Calculated properties

At the G0W0 from r²SCAN level, kyanite-type Al2GeO5 (start: r²SCAN, carriers: holes) shows a G₀W₀ quasiparticle hole mass in the direction of smallest mass of 1.36 m_0, a G0W0 hole effective mass along the heaviest direction of 7.47 m_0, an assured DOS mass md* for holes from G₀W₀ of 3.72 m_0, a hole complexity factor (G0W0) of 2.3 and an assured G₀W₀ valence-band complexity factor of 2.3.